compound	space group	method	result
CsScTe2	#15	DFT-PBEsol	unit cell volume 690.9 Å³; number of atoms in the cell 16
Rb3AuPb4H2	#8	r2SCAN+rVV10	unit cell volume 656.2 Å³; number of formula units Z 2; volume per atom 32.81 Å³
SnSi7	#25	DFT (LDA)	unit cell volume 170.1 Å³; number of formula units Z 1
CoInO4	P21/c	DFT-PBEsol	unit cell volume 125.5 Å³; number of atoms in the cell 12
CaCuGe2O6	#15	r2SCAN+U	unit cell volume 478.0 Å³; number of formula units Z 4; volume per atom 11.95 Å³
YPt5Ga2	#139	DFT (r2SCAN)	unit cell volume 255.5 Å³; number of formula units Z 2
BiTeH	P-1	rVV10	unit cell volume 180.1 Å³; number of atoms in the cell 6
Sr2IrPdN2	#47	DFT (LDA)	unit cell volume 105.8 Å³; number of formula units Z 1